At the r2SCAN level, orthorhombic Nb5Mo (space group No. 65) shows a cell volume V (12 atoms) of 210.7 Å³.
According to LAK, Ba3Mg3Sb2AsH3 (space group R3) has a conventional cell volume (hexagonal axes) of 923.0 Å³ and a number of formula units Z of 3.
According to r2SCAN, tetragonal SrMg2InO (space group No. 123) has a conventional cell volume of 102.8 Å³ and a number of atoms in the cell of 5.
At the PBEsol level, tetragonal Y2Pt2Bi (space group No. 127) shows a volume of the conventional unit cell of 221.2 Å³ and a number of formula units Z of 2.
According to r2SCAN+SOC, half-Heusler CaAuBi has a cell volume V (12 atoms) of 329.7 Å³ and a volume per atom of 27.48 Å³.
At the r2SCAN level, tetragonal LiPd2Al (space group No. 139) shows a unit cell volume of 107.1 Å³ and a number of atoms in the cell of 8.
At the r2SCAN+rVV10 level, monoclinic C13H7F4N (space group No. 4) shows a cell volume (Z = 2) of 501.0 Å³.
At the HSE06 level, monoclinic AgTlTe2 (space group No. 12) shows a conventional cell volume (8 atoms) of 223.7 Å³.
According to PBEsol, orthorhombic SrCuInSeS2 (space group No. 36) has a unit cell volume (Z = 4) of 503.7 Å³.
At the r2SCAN level, orthorhombic Au9CuNi2 (space group No. 65) shows a unit-cell volume (24 atoms) of 380.0 Å³ and a volume per atom of 15.83 Å³.
According to r2SCAN-L, orthorhombic MgCdSe2 (space group No. 38) has a unit-cell volume (16 atoms) of 458.7 Å³.
At the SCAN level, KBO2 (space group R-3c) shows a cell volume V (hexagonal axes, Z = 18) of 1004 Å³.
At the r2SCAN level, Sr2CrVO6 (space group Fm-3m) shows a unit cell volume of 450.4 Å³, a number of formula units Z of 4 and a volume per atom of 11.26 Å³.
According to r2SCAN, Ru8Ga (space group I4/mmm) has a conventional cell volume (Z = 2) of 246.3 Å³.
According to MACE-MPA-0 (machine-learned potential), rhombohedral ScGaO3 (space group No. 161) has a volume of the unit cell (hexagonal axes, 30 atoms) of 328.6 Å³ and a volume per atom of 10.95 Å³.
At the r2SCAN+U level, triclinic Ni2IrO5 (space group No. 2) shows a volume of the unit cell (Z = 2) of 156.6 Å³ and a volume per atom of 9.790 Å³.